Simulation summary

## Ga2Zn3Cu4 in P4/mmm
r2SCAN+rVV10 results
unit cell volume: 119.1 Å³
number of atoms in the cell: 9

## GeC3Si4O16 in C2
GGA-PBE results
cell volume V: 561.2 Å³
number of formula units Z: 2

## SnNiLa2O6 in P2_1/c
MACE-MPA-0 (machine-learned potential) results
conventional cell volume: 265.0 Å³
number of formula units Z: 2
volume per atom: 13.25 Å³

## GaIn4N5 in P2_1
r²SCAN results
unit cell volume: 586.0 Å³
number of atoms in the cell: 40

## TiSnS2Se2 in Cm
rev-vdW-DF2 results
unit cell volume (12 atoms): 276.5 Å³

## Tl2SeBr6 in Fm-3m
SevenNet-0 (machine-learned potential) results
cell volume V (Z = 4): 1183 Å³

## AlCuS2 in Pna2_1
r²SCAN results
unit-cell volume: 294.2 Å³
number of atoms in the cell: 16

## BH3 in Pm-3m
PET-OMat-S (machine-learned potential) results
conventional cell volume: 22.16 Å³
number of atoms in the cell: 4

## GaAu3Mn in P2_1/m
SevenNet-0 (machine-learned potential) results
cell volume (Z = 2): 171.3 Å³

## NbTe2 in P6_3/mmc
optB88-vdW results
unit-cell volume: 339.3 Å³
number of atoms in the cell: 12

## SnS2 in Pnnm
GGA-PBEsol results
unit cell volume (6 atoms): 145.1 Å³

## CaB6 in Pm-3m
LDA results
unit cell volume: 68.58 Å³
number of atoms in the cell: 7